| crystal | symmetry | theory | result |
|---|---|---|---|
| AgKTe<sub>3</sub>Zr | P2<sub>1</sub>/m | r2SCAN+rVV10 | avg. Bader vol. (K) 21.7 Å^3; avg. Bader vol. (Ag) 21.3 Å^3; avg. Bader vol. (Zr) 15.1 Å^3; avg. Bader vol. (Te) 41.8 Å^3 |
| Ce3MnGaS7 | P63 | DFT (r2SCAN) | avg. Bader vol. (Ce) 20.1 Å^3; avg. Bader vol. (Mn) 10.8 Å^3; avg. Bader vol. (Ga) 11.7 Å^3; avg. Bader vol. (S) 26.8 Å^3 |
| Pt<sub>9</sub>Sb<sub>2</sub>Zr | P4/mmm | DFT (r2SCAN) | avg. Bader vol. (Zr) 11.0 Å^3; avg. Bader vol. (Pt) 17.5 Å^3; avg. Bader vol. (Sb) 16.5 Å^3 |
| Ag<sub>2</sub>Br<sub>3</sub>Fr | Cmcm | r2SCAN+rVV10 | avg. Bader vol. (Fr) 44.0 Å^3; avg. Bader vol. (Ag) 22.3 Å^3; avg. Bader vol. (Br) 36.3 Å^3 |